Simulation summary

When AgPd (P4/mmm) (3/3 superlattice) is calculated with HSE12s, the calculated band gap is 0.0 eV.

When Ba2BN2Br (R-3m) is calculated with HSE06, the calculated band gap is 3.3 eV.